First-principles data

Q: What does r2SCAN+rVV10 give for 1L Sb2Te3 contacted by Ga(010)?
A: The unrelaxed work of separation is 0.663 J/m², the spacing is 2.461 Å, the work function of the contact is 4.876 eV and the change of vacuum level on adding the sheet is -0.474 eV.